| Compound | Symmetry | Functional | Bulk resistivity times mean free path along the axis where the product is largest [×10⁻¹⁶ Ω m²] |
|---|---|---|---|
| Y6BiAs3Se2 | C2/m, no. 12 | r2SCAN+rVV10 | 26.6 |